First-principles data

Within r2SCAN+rVV10, rhombohedral lithium yttrium indium bromide (Li2YInBr6) (R3) is found to have an energy spacing of the two uppermost valence bands of 1.30 eV.
monoclinic lithium barium molybdenum nitride (LiBa4Mo2N7) (P2/c) was studied in r2SCAN meta-GGA, where its energy spacing of the two uppermost valence bands equals 0.00 eV.
tetragonal CdBa2S2I2 (I4/mmm) was studied in r2SCAN+rVV10, where its energy spacing of the two uppermost valence bands equals 1.24 eV.
C16H11N3 (P-1) was studied in r2SCAN+rVV10, where its energy spacing of the two uppermost valence bands equals 0.01 eV.
C2H8Cl5Hg2N (P21/c) was studied in r2SCAN+rVV10, where its energy spacing of the two uppermost valence bands equals 0.00 eV.
Within r2SCAN meta-GGA, banalsite (Al4BaNa2Si4O16) (Iba2) is found to have an energy spacing of the two uppermost valence bands of 0.00 eV.
Within r2SCAN meta-GGA, monoclinic yttrium magnesium fluoride (Y2MgF8) (C2/m) is found to have an energy spacing of the two uppermost valence bands of 0.11 eV.
cubic RbFr2AsCl6 (Fm-3m) was studied in r2SCAN+rVV10, where its energy spacing of the two uppermost valence bands equals 1.04 eV.
Within r2SCAN meta-GGA, Na2BaPbO4 (I-42m) is found to have an energy spacing of the two uppermost valence bands of 0.04 eV.
Within r2SCAN+rVV10, orthorhombic potassium lead tribromide (KPbBr3) (Cmcm) is found to have an energy spacing of the two uppermost valence bands of 0.40 eV.
Within r2SCAN+rVV10, tetragonal In5CuSe4S4 (P-42m) is found to have an energy spacing of the two uppermost valence bands of 0.00 eV.
tetragonal Ag2SrBaTe2F2 (P4mm) was studied in r2SCAN meta-GGA, where its energy spacing of the two uppermost valence bands equals 0.00 eV.
cubic SrCs2GeBr6 (Fm-3m) was studied in r2SCAN+rVV10, where its energy spacing of the two uppermost valence bands equals 0.95 eV.
Within r2SCAN+rVV10, rhombohedral cesium rubidium cadmium bromide (Cs3Rb3CdBr8) (R-3m) is found to have an energy spacing of the two uppermost valence bands of 0.00 eV.
Within r2SCAN+rVV10, Na3AcS3 (R-3) is found to have an energy spacing of the two uppermost valence bands of 0.00 eV.
Within r2SCAN+rVV10, rhombohedral barium bismuth bromide (Ba2BiBr) (R-3m) is found to have an energy spacing of the two uppermost valence bands of 0.00 eV.
Within r2SCAN meta-GGA, Zr(HPO4)2 (I41cd) is found to have an energy spacing of the two uppermost valence bands of 0.00 eV.
Within r2SCAN+rVV10, B3N3Cl6 (R3) is found to have an energy spacing of the two uppermost valence bands of 0.00 eV.
hexagonal lithium titanium oxide (Li8TiO6) (P6_3cm) was studied in r2SCAN meta-GGA, where its energy spacing of the two uppermost valence bands equals 0.00 eV.
Within r2SCAN meta-GGA, Na2Mg2WO6 (C2/m) is found to have an energy spacing of the two uppermost valence bands of 0.19 eV.
Within r2SCAN+rVV10, monoclinic K3IBrCl (P2_1/m) is found to have an energy spacing of the two uppermost valence bands of 0.03 eV.
monoclinic Ru2AsP3 (Pm) was studied in r2SCAN meta-GGA, where its energy spacing of the two uppermost valence bands equals 0.21 eV.
Within r2SCAN+rVV10, triclinic C20H24N2O6S2 (P-1) is found to have an energy spacing of the two uppermost valence bands of 0.12 eV.
C14H12O5 (P-1) was studied in r2SCAN+rVV10, where its energy spacing of the two uppermost valence bands equals 0.33 eV.
rhombohedral lead tin bromide (PbSn2Br6) (R-3m) was studied in r2SCAN+rVV10, where its energy spacing of the two uppermost valence bands equals 0.14 eV.
BaSrSnSe4 (Ama2) was studied in r2SCAN+rVV10, where its energy spacing of the two uppermost valence bands equals 0.00 eV.
Within r2SCAN+rVV10, Cs2NaSe2 (C2/m) is found to have an energy spacing of the two uppermost valence bands of 0.15 eV.
orthorhombic Sr2SiS4 (Pnma) was studied in r2SCAN+rVV10, where its energy spacing of the two uppermost valence bands equals 0.00 eV.
Within r2SCAN+rVV10, Cs4RbCuO2Se (P4/mmm) is found to have an energy spacing of the two uppermost valence bands of 0.00 eV.
Within r2SCAN+rVV10, orthorhombic C10H14N4O4S (Fdd2) is found to have an energy spacing of the two uppermost valence bands of 0.00 eV.
Within r2SCAN+rVV10, monoclinic C4H4N2O3 (P2_1/c) is found to have an energy spacing of the two uppermost valence bands of 0.00 eV.
Within r2SCAN meta-GGA, KF (Pm-3m) is found to have an energy spacing of the two uppermost valence bands of 0.00 eV.